DFT results

## K4PbF6 (R-3c)
r2SCAN shifted to the HSE06 gap results
index of refraction at 589 nm for light polarized perpendicular to the c-axis: 1.53
nc(589 nm): 1.54

## CsRb2Au3 (P4/mmm)
r2SCAN shifted to the HSE06 gap+SOC results
index of refraction at 589 nm for light polarized perpendicular to the c-axis: 3.21
nc(589 nm): 3.24

## CsCoScF6 (C2/m)
r2SCAN+U shifted to the HSE06 gap results
nc(589 nm): 1.48
index of refraction for 589 nm light polarized perpendicular to the bc-plane: 1.50
index of refraction along b at a wavelength of 589 nm: 1.51

## Cs3Bi2Br9 (P-3m1)
r2SCAN shifted to the HSE06 gap+SOC results
index of refraction at 589 nm for light polarized perpendicular to the c-axis: 2.36
nc(589 nm): 2.38

## BaSbO3 (C2/m, No. 12)
r2SCAN shifted to the HSE06 gap results
principal refractive index at 589 nm (25° from a): 2.62
index of refraction along b at a wavelength of 589 nm: 2.63
n(589 nm) at 11° from c: 2.65

## Ge3TeSe2 (P21/m)
r2SCAN+rVV10 shifted to the HSE06 gap results
principal refractive index at 589 nm (38° from a): 4.67
n(589 nm) at 45° from c: 4.81
index of refraction along b at a wavelength of 589 nm: 5.13

## Cr(C3H6O)2(SCN)2 (P-1, No. 2)
r2SCAN+rVV10 shifted to the HSE06 gap results
refractive index at 589 nm in a direction 49° from the b axis: 1.65
n(589 nm) at 22° from c: 1.70
principal refractive index at 589 nm (16° from a): 2.13

## (H3O)2HfF6 (C2/c, No. 15)
r2SCAN+rVV10 shifted to the HSE06 gap results
n(589 nm) at 24° from c: 1.45
index of refraction along b at a wavelength of 589 nm: 1.49
principal refractive index at 589 nm (43° from a): 1.51

## double perovskite La2NiTiO6
r2SCAN+U shifted to the HSE06 gap results
refractive index at 589 nm nearly normal to the ab plane: 2.24
index of refraction along b at a wavelength of 589 nm: 2.24
principal refractive index at 589 nm (7° from a): 2.26

## K2ICl (R-3m, No. 166)
r2SCAN shifted to the HSE06 gap+SOC results
index of refraction at 589 nm for light polarized perpendicular to the c-axis: 1.68
nc(589 nm): 1.69

## Mn3(AsO4)2 (P21/c, No. 14)
r2SCAN+U shifted to the HSE06 gap results
index of refraction along b at a wavelength of 589 nm: 1.81
n(589 nm) at 44° from c: 1.82
principal refractive index at 589 nm (36° from a): 1.84

## YCoB5O10 (P21/c, No. 14)
r2SCAN+U shifted to the HSE06 gap results
principal refractive index at 589 nm (13° from a): 1.74
index of refraction along b at a wavelength of 589 nm: 1.77
n(589 nm) at 53° from c: 1.78